Simulation summary

r2SCAN gives the 193Ir Mössbauer spectrum of Ca2IrPt3Ga4 (P-4m2) an isomer shift against Ir metal (Ir) of -0.35 mm/s. r2SCAN+rVV10 predicts that NH<sub>4</sub>AuI<sub>3</sub> (P-1) has a theoretical band gap with spin-orbit coupling of 0.00 eV. Boltzmann equation in r2SCAN+rVV10 gives MgAl<sub>2</sub>SiN<sub>4</sub> (Pnma) a share of the lattice thermal conductivity that is tunnelling between modes at 300 K by the Boltzmann equation in r2SCAN of 1.49 %, a ratio of the best direction's lattice thermal conductivity to the worst's at 300 K by the Boltzmann equation in r2SCAN of 1.22, a lattice thermal conductivity in r2SCAN with dispersion forces at 300 K in the worst direction of 43.9 W/(m K), a mean width of the phonons, as a share of their frequency, at 300 K by the Boltzmann equation in r2SCAN of 0.57 % and a mean lattice thermal conductivity at 300 K by the Boltzmann equation in r2SCAN of 49.18 W/(m K). r2SCAN+rVV10 gives HfZrNi<sub>2</sub>Au<sub>2</sub>Al<sub>2</sub> (P3m1) (1 + 1 superlattice) a density of states within about 0.4 eV of the Fermi level of 0.436 states/eV per atom. r2SCAN+U shifted to the HSE06 gap gives BaWF<sub>5</sub> (barium tungsten fluoride) (C2/c) an onset of direct absorption at 1 per μm of 4.75 eV, a theoretical onset above band gap of 1.69 eV, an onset of direct absorption at 10 per μm of 8.22 eV, a direct absorption at 589 nm of 0.00 per μm and an efficiency of an ideal solar cell 0.5 μm thick by direct absorption of 0.0 %. r2SCAN+rVV10 gives LaAgSn<sub>2</sub>Se<sub>4</sub> (lanthanum silver tin selenide) (P2/m) a bulk modulus of 58 GPa. r2SCAN predicts that SrCrIrO<sub>6</sub> (strontium chromium iridium oxide) (P312) has a field gradient Vzz (Sr) of -4.29 ×10²¹ V/m², a field gradient's asymmetry (Sr) of 0.20, a quadrupole coupling size (Sr) of 31.6 MHz, a highest NQR line (Sr) of 5.25 MHz, a field gradient Vzz (Cr) of -3.68 ×10²¹ V/m² and a field gradient's asymmetry (Cr) of 0.42. r2SCAN gives Mn<sub>2</sub>HgC (manganese mercury carbide) (R-3m) a formation energy of -0.02 eV per atom.